According to r²SCAN, GaPO4 (I-4, No. 82) has a unit cell volume (Z = 2) of 179.4 Å³.
At the r²SCAN level, Pd3Pt (P6_3/mmc, No. 194) shows a unit cell volume of 120.9 Å³ and a number of atoms in the cell of 8.
According to r²SCAN, KBiTi2O6 (P4/mmm, No. 123) has a unit cell volume of 118.2 Å³ and a number of atoms in the cell of 10.
At the r²SCAN level, Ni6TlAlN2 (P4/mmm, No. 123) shows a unit cell volume (Z = 1) of 110.2 Å³ and a volume per atom of 11.02 Å³.
According to r2SCAN+U+rVV10, Cs3Cu2NpBr9 (P-3m1, No. 164) has a unit cell volume (15 atoms) of 488.1 Å³ and a volume per atom of 32.54 Å³.
According to MACE-MPA-0 (machine-learned potential), BaCdLa2O5 (Immm, No. 71) has a unit cell volume of 311.9 Å³ and a number of atoms in the cell of 18.
According to PET-MAD-S 1.6 (machine-learned potential), Cs2AcLaS4 (P2/m) has a unit cell volume of 267.5 Å³ and a number of formula units Z of 1.
According to r2SCAN+rVV10, CsLi2TlCl4 (P4/mcc, No. 124) has a unit cell volume of 408.5 Å³, a number of atoms in the cell of 16 and a volume per atom of 25.53 Å³.
According to PET-MAD-S 1.6 (machine-learned potential), ordered Au3Sn0.5Ge0.5 (Pmm2, No. 25) (remark: doubtful: it relaxed to a cell whose proportions differ from the given one's by over 8%) has a unit cell volume (8 atoms) of 146.9 Å³.
According to GGA-PBEsol, Dy2HfRu3 (P4/mmm) has a unit cell volume (6 atoms) of 107.3 Å³ and a volume per atom of 17.89 Å³.
At the GGA-PBEsol level, MgPb4S5 (R3m, No. 160) shows a unit cell volume (hexagonal axes) of 923.4 Å³, a number of atoms in the cell of 30 and a volume per atom of 30.78 Å³.
According to GGA-PBEsol, Fe10CoPd (C2/m, No. 12) has a unit cell volume of 275.7 Å³ and a number of atoms in the cell of 24.
According to r2SCAN0, ZnCr2Se4 (Fd-3m) has a unit cell volume (56 atoms) of 1166 Å³.
At the r²SCAN level, Sr4In2N (I41/amd) shows a unit cell volume (28 atoms) of 844.0 Å³ and a volume per atom of 30.14 Å³.
At the GGA-PBE level, Ta4Cr3Mn5 (P-6m2, No. 187) shows a unit cell volume (12 atoms) of 161.6 Å³.
At the rVV10 level, PH2F3 (Cmcm, No. 63) (remark: doubtful: two programs disagree under rVV10) shows a unit cell volume of 268.0 Å³, a number of formula units Z of 4 and a volume per atom of 11.17 Å³.
According to OFR2, MgLa2Al (Fm-3m, No. 225) has a unit cell volume (Z = 4) of 452.6 Å³.
According to SevenNet-l3i5 (machine-learned potential), Hf2ZrTiO8 (P-4m2) has a unit cell volume of 133.3 Å³ and a number of formula units Z of 1.
According to HISS, MoZn4 (Im-3m, No. 229) (remark: doubtful) has a unit cell volume of 226.7 Å³ and a number of formula units Z of 2.
At the GGA-PBE level, MnAu2 (I4/mmm, No. 139) shows a unit cell volume of 102.2 Å³ and a number of atoms in the cell of 6.
According to r2SCAN+U, NaGdFe2Ti4O12 (P4_2mc, No. 105) has a unit cell volume of 426.8 Å³ and a number of atoms in the cell of 40.
According to rMS-RPBEl, MgZn3Se3Te (Amm2) has a unit cell volume (16 atoms) of 411.7 Å³ and a volume per atom of 25.73 Å³.
According to r2SCAN+D3(BJ)-ATM, La3P2 (C2/m, No. 12) has a unit cell volume of 319.2 Å³ and a number of formula units Z of 2.
According to SCAN, HfRuSn (F-43m, No. 216) has a unit cell volume of 246.8 Å³ and a number of atoms in the cell of 12.
According to MACE-MPA-0 (machine-learned potential), Pd4Si (P4/nmm) has a unit cell volume (Z = 2) of 155.0 Å³.
At the r2SCAN+U+rVV10 level, TlPbMn2SeBr5 (P2_1/m, No. 11) shows a unit cell volume of 554.8 Å³, a number of formula units Z of 2 and a volume per atom of 27.74 Å³.
At the GGA-PBEsol level, rutile MoO2 (P4_2/mnm, No. 136) shows a unit cell volume (Z = 2) of 67.37 Å³.
At the r²SCAN level, CaReO3 (R-3c, No. 167) shows a unit cell volume (hexagonal axes) of 353.4 Å³ and a number of formula units Z of 6.
At the GGA-PBE level, SrAl2TiO6 (P4/mmm, No. 123) shows a unit cell volume of 101.1 Å³ and a number of atoms in the cell of 10.
According to TPSSh, MgGeS2 (P4/mmm, No. 123) has a unit cell volume of 73.90 Å³ and a number of atoms in the cell of 4.
According to SCAN, Mg2BePCl3 (P-3m1, No. 164) has a unit cell volume (14 atoms) of 275.7 Å³.
According to vdW-DF, Pb3SnS4 (P4/mmm, No. 123) has a unit cell volume of 229.0 Å³ and a number of atoms in the cell of 8.